Computed values

211 MAX phase Ti2AlC, As at infinite dilution; r2SCAN meta-GGA (remark: it replaces Al); heat of solution at saturation: 0.40 eV; change of volume: -4.3 Å³ per solute atom
Nb3Al2C (niobium aluminum carbide) [P4_132], dilute O atom occupying a C lattice site; r2SCAN meta-GGA; heat of solution at saturation: 0.83 eV; change of volume: -2.4 Å³ per solute atom
C15 LaNi2 [Fd-3m], Pt at infinite dilution; r2SCAN meta-GGA (remark: it replaces Ni); heat of solution at saturation: 0.49 eV; change of volume: 6.6 Å³ per solute atom
Tm-Mn compound TmMn12 [I-4m2], Sn at infinite dilution; r2SCAN meta-GGA (remark: it replaces Mn); heat of solution at saturation: 1.35 eV; change of volume: 8.2 Å³ per solute atom